Calculated properties

We ran r2SCAN on orthorhombic inverse perovskite Ca3SiO in Pnma and found that its electron effective mass is 0.15 electron masses. We ran r2SCAN on Mg2Ti3VS8 in Cm and found that its field gradient Vzz (V) is -0.47 ×10²¹ V/m², its field gradient's asymmetry (V) is 0.73, its quadrupole coupling size (V) is 0.591 MHz and its highest NQR line (V) is 0.119 MHz. We ran r2SCAN on Cs3IrH6 in Fm-3m and found that its bulk over shear modulus is 1.83, its longitudinal sound speed is 2.78 km/s, its transverse sound speed is 1.56 km/s, its mean sound speed is 1.74 km/s, its Debye temperature is 194 K and its minimum lattice thermal conductivity is 0.46 W/(m K). When a NaCl-type HoAs(100) contact on ReO3-type ScF3(110), coincidence cell 3 is calculated with r2SCAN+rVV10 with HSE06 band edges (remark: this method failed a lab check: a barrier's change between two metals on one substrate; 4f levels left out), the electron barrier is 0.834 eV and the hole barrier is 7.96 eV. We ran r2SCAN+U+rVV10 on NiGa2Cl8 in C2/c and found that its electrons per atom (filled shells, Ni 3d) is 8.3, its band centre from the valence band top (filled shells, Ni 3d) is -3.02 eV, its electrons per atom (filled shells, Ga 4s) is 0.9, its band centre from the valence band top (filled shells, Ga 4s) is -7.77 eV, its electrons per atom (filled shells, Ga 4p) is 1.5 and its electrons per atom (filled shells, Cl 3p) is 5.4. When ScHfB4 in Immm is calculated with SevenNet-l3i5 (machine-learned potential), the formation energy is -0.97 eV per atom. We ran r2SCAN and r2SCAN+rVV10 on Ag2ScGaSe4 in I-4 and found that its largest Pockels coefficient is 7.29 pm/V, its largest n3r is 133 pm/V and its largest n3r over the permittivity along the field is 13.6 pm/V. When Hf2TiRh5 in Pbam is calculated with r2SCAN, the plasma frequency is 3.06 eV, the rms Fermi velocity is 3.42 ×10⁵ m/s, the resistivity times mean free path is 20.6 ×10⁻¹⁶ Ω m², the lowest plasma frequency is 2.91 eV, the highest plasma frequency is 3.21 eV and the resistivity times mean free path along best axis is 19.4 ×10⁻¹⁶ Ω m². We ran r2SCAN on a Ba2CaMoO6(100) slab in Fm-3m (remark: from the mean of two faces 1.0 eV apart; about 0.4 eV more on a face of like energy) and found that its surface semilocal ionisation energy is 5.18 eV and its surface semilocal electron affinity is 2.68 eV. When Bi3O2Se3 in I4/mmm is calculated with r2SCAN with spin–orbit coupling (remark: The undoped crystal's own electrons and holes change the coefficient by 10 μV/K or more up to 10¹⁹ per cm³ at 300 K, up to 10²⁰ at 600 K and up to 10²⁰ at 900 K, and the second set's often at heavier doping and lower temperature too. Those values, of which some even have their sign reversed, hang on the gap, and on giving electrons and holes the same relaxation time. r2SCAN usually makes a gap too narrow), the undoped Seebeck coefficient with scattering by density of states (300 K) is -303 μV/K, the undoped Seebeck coefficient with scattering by density of states (600 K) is -180 μV/K and the undoped Seebeck coefficient with scattering by density of states (900 K) is -133 μV/K. When a Sr-site vacancy in Sr2ZnBiP in P2_1/m (site 2e at 0.19 0.25 0.39, in the growth that favours it most) is calculated with r2SCAN+rVV10 with HSE06 band edges, the formation energy with Fermi level in mid gap is 2.09 eV. When a random substitutional alloy of SrV0.5Ru0.5O3 in Pm-3m is calculated with r2SCAN+U, the mean sizes of spin moments in atomic spheres (Ru) is 1.06 μB, the mean sizes of spin moments in atomic spheres (V) is 0.73 μB and the mean sizes of spin moments in atomic spheres (O) is 0.09 μB.